Computed values

Bi17W3O34 (space group P1) by DFT-HSE06 → sizes of the largest moments within atomic spheres (W) 0.33 μB
monoclinic Ba4 I2 Pd1 Te1 (space group P2/m, #10) by DFT-HSE06 → sizes of the largest moments within atomic spheres (Ba) 0.10 μB
orthorhombic Br1 Cr1 O1 (space group Pmmn, #59) by DFT-HSE06 → sizes of the largest moments within atomic spheres (Cr) 2.49 μB
monoclinic Cs1 F6 Hg1 K2 (space group P21/c, #14) by DFT-HSE06 → sizes of the largest moments within atomic spheres (Hg) 0.36 μB, sizes of the largest moments within atomic spheres (F) 0.17 μB
BaSrMn2O6 (space group P63/mmc) by DFT-HSE06 → sizes of the largest moments within atomic spheres (Mn) 2.58 μB
orthorhombic Hf1 Nb1 O4 (space group Cmmm, #65) by DFT-HSE06 → sizes of the largest moments within atomic spheres (Nb) 0.50 μB
triclinic C12H18Fe3N4O18 (space group P-1, #2) by DFT-HSE06 → sizes of the largest moments within atomic spheres (Fe) 3.48 μB
orthorhombic Co2 Ge2 Zn1 (space group Pmmn, #59) by DFT-HSE06 → sizes of the largest moments within atomic spheres (Co) 1.63 μB
BaAlOsO6 (space group P312) by DFT-HSE06 → sizes of the largest moments within atomic spheres (Os) 0.45 μB
KUVCl6 (space group P-31c) by DFT-HSE06 → sizes of the largest moments within atomic spheres (U) 2.72 μB, sizes of the largest moments within atomic spheres (V) 2.51 μB
Na2TlCrCl8 (space group P2/m) by DFT-HSE06 → sizes of the largest moments within atomic spheres (Cr) 2.74 μB
Ba2LuO4 (space group I4/mmm) by DFT-HSE06 → sizes of the largest moments within atomic spheres (O) 0.39 μB
monoclinic La4 N2 P1 Te2 (space group C2/m, #12) by DFT-HSE06 → sizes of the largest moments within atomic spheres (P) 0.41 μB, sizes of the largest moments within atomic spheres (Te) 0.10 μB
cubic Fe1 O6 Os1 Sr2 (space group Fm-3m, #225) by DFT-HSE06 → sizes of the largest moments within atomic spheres (Fe) 4.01 μB, sizes of the largest moments within atomic spheres (Os) 1.34 μB, sizes of the largest moments within atomic spheres (O) 0.19 μB
rhombohedral F6 K1 Rb4 (space group R-3c, #167) by DFT-HSE06 → sizes of the largest moments within atomic spheres (F) 0.17 μB
triclinic Ba1 Bi1 La1 Ni1 O6 (space group P1, #1) by DFT-HSE06 → sizes of the largest moments within atomic spheres (Ni) 1.69 μB
MnTiTeO6 (space group P-31c) by DFT-HSE06 → sizes of the largest moments within atomic spheres (Mn) 4.36 μB
CuNiCo4S8 (space group F-43m) by DFT-HSE06 → sizes of the largest moments within atomic spheres (Ni) 1.38 μB
monoclinic Ca7 Cu17 O24 (space group Pm, #6) by DFT-HSE06 → sizes of the largest moments within atomic spheres (Cu) 0.73 μB, sizes of the largest moments within atomic spheres (O) 0.16 μB
monoclinic Cl2 F4 Fe1 Na2 (space group C2/m, #12) by DFT-HSE06 → sizes of the largest moments within atomic spheres (Fe) 4.04 μB, sizes of the largest moments within atomic spheres (Cl) 0.47 μB, sizes of the largest moments within atomic spheres (F) 0.11 μB
monoclinic C4H2CuN2O2 (space group C2/c, #15) by DFT-HSE06 → sizes of the largest moments within atomic spheres (Cu) 0.73 μB
monoclinic F4 Fe1 Sr1 (space group C2/c, #15) by DFT-HSE06 → sizes of the largest moments within atomic spheres (Fe) 3.45 μB